Simulation summary

Formula	Symmetry	Case	Method	Result
graphite (C)	P6$_{3}$/mmc	+1% (0001) biaxial strain	r²SCAN+rVV10	total energy per atom referenced to zero strain 6.413 meV per atom; average of the two in-plane principal stresses (tension taken as positive) 12.33 GPa
ordered Mg$_{0.5}$Zn$_{0.5}$O	P4/mmm	-1.2% (001) biaxial strain	rigid-ion Morse (force field)	total energy per atom referenced to zero strain 2.968 meV per atom; average of the two in-plane principal stresses (tension taken as positive) -4.404 GPa
SrHgO2	R-3m	+1.5% biaxial strain in the (0001) plane	MACE-MPA-0 (machine-learned potential)	total energy per atom referenced to zero strain 2.545 meV per atom; average of the two in-plane principal stresses (tension taken as positive) 1.255 GPa
cesium bismuth fluoride CsBiF$_{6}$	R$\bar{3}$	+3.6% shear deformation between [1$\bar{1}$00] and [0001]	PBEsol+D3	total energy per atom referenced to zero strain 0.259 meV per atom; σ$_{shear}$ 0.138 GPa
zinc-blende ZnS	F-43m	+2.25% shear strain between [001] and [110]	LDA	total energy per atom referenced to zero strain 1.524 meV per atom; σ$_{shear}$ 1.160 GPa
intermetallic Au$_{7}$Cu$_{3}$	C2	-3% (100) biaxial strain	EAM (force field)	total energy per atom referenced to zero strain 13.24 meV per atom; average of the two in-plane principal stresses (tension taken as positive) -4.868 GPa
Bi$_{5}$SbTe$_{9}$	-	2D sheet, both in-plane lattice constants changed by +0.5%	GGA-PBEsol	total energy per atom referenced to zero strain 0.339 meV per atom; average in-plane stress (tensile positive) 0.350 N/m
Hf2ZrTi2N5	R3m	+0.75% biaxial strain in the (0001) plane	PET-OMat-S (machine-learned potential)	total energy per atom referenced to zero strain 1.630 meV per atom; average of the two in-plane principal stresses (tension taken as positive) 3.158 GPa
antifluorite Be$_{2}$C	-	+1.6% (001) biaxial strain	GGA-PBE	total energy per atom referenced to zero strain 5.409 meV per atom; average of the two in-plane principal stresses (tension taken as positive) 8.807 GPa
C15 ZrZn2	Fd-3m	-3% uniaxial strain along [001]	PET-MAD-S 1.6 (machine-learned potential)	total energy per atom referenced to zero strain 8.659 meV per atom; σ$_{uniaxial}$ (tensile > 0) -5.676 GPa
LiF	Fm-3m	+1% biaxial strain in the (111) plane, other dimensions held	GGA-PBEsol	total energy per atom referenced to zero strain 0.362 meV per atom; average of the two in-plane principal stresses (tension taken as positive) 1.815 GPa
CuAu-I Ga$_{0.5}$Al$_{0.5}$As	-	+2.4% (110) biaxial strain	GFN1-xTB (tight binding)	total energy per atom referenced to zero strain 6.211 meV per atom; average of the two in-plane principal stresses (tension taken as positive) 1.750 GPa
stishovite (SiO$_{2}$)	P4$_{2}$/mnm	+2% strain along the [110] axis, no transverse cell relaxation	PET-MAD-S 1.6 (machine-learned potential)	total energy per atom referenced to zero strain 5.593 meV per atom; σ$_{uniaxial}$ (tensile > 0) 11.10 GPa
BeZnS2	P-4m2	-3.6% uniaxial strain along [001], other dimensions held	MACE-MPA-0 (machine-learned potential)	total energy per atom referenced to zero strain 8.601 meV per atom; σ$_{uniaxial}$ (tensile > 0) -4.514 GPa
MgGeN$_{2}$	R$\bar{3}$m	+1.6% strain along the [0001] axis, no transverse cell relaxation	GGA-PBE	total energy per atom referenced to zero strain 3.087 meV per atom; σ$_{uniaxial}$ (tensile > 0) 6.443 GPa
ordered Sc$_{0.5}$In$_{0.5}$N	P$\bar{4}$m2	-0.5% (001) biaxial strain	PET-MAD-S 1.6 (machine-learned potential)	total energy per atom referenced to zero strain 0.314 meV per atom; average of the two in-plane principal stresses (tension taken as positive) -0.672 GPa
α-Ti	P63/mmc	-1.6% biaxial strain in the (0001) plane	SevenNet-l3i5 (machine-learned potential)	total energy per atom referenced to zero strain 2.292 meV per atom; average of the two in-plane principal stresses (tension taken as positive) -1.299 GPa
galena (PbS)	Fm-3m	+2% biaxial strain in the (001) plane	PET-OMAD-S (machine-learned potential)	total energy per atom referenced to zero strain 8.715 meV per atom; average of the two in-plane principal stresses (tension taken as positive) 2.579 GPa
ordered Sc$_{0.5}$Al$_{0.5}$N	P3m1	+0.8% (0001) biaxial strain	PW91	total energy per atom referenced to zero strain 1.101 meV per atom; average of the two in-plane principal stresses (tension taken as positive) 1.709 GPa
zinc-blende AlP	F$\bar{4}$3m	+2% strain along the [111] axis, no transverse cell relaxation	PET-OMAD-S (machine-learned potential)	total energy per atom referenced to zero strain 3.970 meV per atom; σ$_{uniaxial}$ (tensile > 0) 3.068 GPa
GaAlSb2	P-4m2	+2.4% biaxial strain in the (001) plane	PBE+D3	total energy per atom referenced to zero strain 8.366 meV per atom; average of the two in-plane principal stresses (tension taken as positive) 1.798 GPa
Ti6GaPb	P-6m2	+1% uniaxial strain along [11-20]	PET-OMat-S (machine-learned potential)	total energy per atom referenced to zero strain 0.197 meV per atom; σ$_{uniaxial}$ (tensile > 0) -0.235 GPa
KTaO3	Pm-3m	-3.6% biaxial strain in the (001) plane	PET-OMAD-S (machine-learned potential)	total energy per atom referenced to zero strain 55.80 meV per atom; average of the two in-plane principal stresses (tension taken as positive) -21.54 GPa
platinum cobalt oxide PtCoO$_{2}$	R$\bar{3}$m	+4.5% (0001) biaxial strain	CHGNet 0.3.0 (machine-learned potential)	total energy per atom referenced to zero strain 24.50 meV per atom; average of the two in-plane principal stresses (tension taken as positive) 5.908 GPa